DFT results

According to r2SCAN meta-GGA, Ir2 Li1 Ta1 (Fm-3m, #225) has a cell volume of 228.8 Å³ and a number of formula units Z of 4.